DFT results

When monoclinic Fe2O2(TeO3) [P2_1/c] is calculated with r2SCAN+U, the cell volume V (32 atoms) is 404.2 Å³.
When orthorhombic HfSi3C2Ge2 [Amm2] is calculated with PET-OMat-S (machine-learned potential), the cell volume V is 267.3 Å³ and the number of formula units Z is 2.
We ran PET-OMat-S (machine-learned potential) on orthorhombic MgCdZn2O4 [Amm2] and found that its cell volume V (16 atoms) is 224.7 Å³ and its volume per atom is 14.04 Å³.
When KNa2VO4 [I-42m] is calculated with DFT-HSE06, the cell volume V (Z = 2) is 243.9 Å³.
We ran DFT-HSE06 on CdO [R3m] and found that its cell volume V (hexagonal axes) is 293.9 Å³, its number of formula units Z is 9 and its volume per atom is 16.33 Å³.
We ran DFT-PBE on rhombohedral Mn2Ag4GaSn [R-3m] and found that its cell volume V (hexagonal axes) is 425.1 Å³ and its number of formula units Z is 3.
When Y2Zn2TaN5 [R-3m] is calculated with DFT-r2SCAN, the cell volume V (hexagonal axes) is 375.9 Å³, the number of atoms in the cell is 30 and the volume per atom is 12.53 Å³.
When monoclinic RhPt2Cu8 [C2/m] is calculated with DFT-r2SCAN, the cell volume V (Z = 2) is 274.7 Å³.
We ran DFT-PBEsol on tetragonal SrRh2B2 [I4/mmm] and found that its cell volume V (10 atoms) is 156.0 Å³.
When B1 cadmium(II) selenide is calculated with PW91, the cell volume V is 188.9 Å³ and the number of atoms in the cell is 8.
When monoclinic MnGeF4 [C2/c] is calculated with DFT-PBEsol, the cell volume V is 318.7 Å³ and the number of atoms in the cell is 24.
When tetragonal Mn3AgAu [P4/nmm] is calculated with DFT-r2SCAN, the cell volume V is 158.6 Å³ and the number of atoms in the cell is 10.
When rock-salt tantalum(IV) carbide is calculated with r2SCAN-L, the cell volume V (Z = 4) is 89.58 Å³.
When CaIn4Bi2 [C2/m] is calculated with vdW-DF3-opt2, the cell volume V (Z = 2) is 394.5 Å³ and the volume per atom is 28.18 Å³.
When Si2C [I-4m2] is calculated with DFT-r2SCAN, the cell volume V is 156.6 Å³ and the number of atoms in the cell is 12.
We ran MACE-MPA-0 (machine-learned potential) on hexagonal CsLaTe2 [P6_3/mmc] and found that its cell volume V (8 atoms) is 355.2 Å³.
When cubic caesium calcium hydride (CsCaH3) [Pm-3m] is calculated with DFT (LDA), the cell volume V is 89.23 Å³ and the number of formula units Z is 1.
When monoclinic Ir10Cu2Au16Be12Cd2Al3 [Cm] is calculated with DFT-r2SCAN, the cell volume V is 1234 Å³ and the number of atoms in the cell is 90.
When cubic cobalt monosilicide (CoSi) [F-43m] is calculated with MACE-MPA-0 (machine-learned potential), the cell volume V (8 atoms) is 135.1 Å³.
We ran DFT-r2SCAN on berlinite (aluminium orthophosphate) and found that its cell volume V is 232.6 Å³ and its number of atoms in the cell is 18.
We ran DFT-PBEsol on trigonal Ti2CoPd2Si4 [P-3m1] and found that its cell volume V (Z = 1) is 137.4 Å³ and its volume per atom is 15.27 Å³.
We ran DFT-r2SCAN on hexagonal BaAg2 [P6/mmm] and found that its cell volume V (Z = 1) is 89.00 Å³ and its volume per atom is 29.67 Å³.
When orthorhombic TiBrI2 [Ama2] is calculated with r2SCAN+D3(BJ), the cell volume V is 549.4 Å³ and the number of atoms in the cell is 16.
When tetragonal Cu3NbO4 [I-42m] is calculated with DFT-PBEsol, the cell volume V (16 atoms) is 193.2 Å³ and the volume per atom is 12.08 Å³.
We ran B3LYP on orthorhombic RbPSe6 [Pca2_1] (remark: it relaxed far from the starting structure) and found that its cell volume V (32 atoms) is 1194 Å³.
When monoclinic Ag2GeTe3 [Cc] is calculated with DFT-PBEsol, the cell volume V is 725.3 Å³ and the number of formula units Z is 4.
When monoclinic CsTaOCl4 [C2] is calculated with SevenNet-0 (machine-learned potential), the cell volume V (14 atoms) is 409.4 Å³ and the volume per atom is 29.24 Å³.
When Zn3AsCl3 [Pm] is calculated with DFT-r2SCAN, the cell volume V (7 atoms) is 177.6 Å³.
When rhombohedral diiron trisulfide (Fe2S3) [R-3c] is calculated with CHGNet 0.3.0 (machine-learned potential) (remark: doubtful: it relaxed to a cell whose proportions differ from the given one's by over 8%), the cell volume V (hexagonal axes, 30 atoms) is 415.6 Å³.
We ran r2SCAN+rVV10 on rhombohedral Zr2Te3 [R-3] and found that its cell volume V (hexagonal axes) is 850.5 Å³ and its number of formula units Z is 6.
When triclinic K2Au(HF2)F4 [P-1] is calculated with DFT-r2SCAN, the cell volume V is 167.9 Å³ and the number of atoms in the cell is 10.
We ran DFT-r2SCAN on tetragonal InAl2As2Sb [I-4m2] and found that its cell volume V (Z = 2) is 321.5 Å³.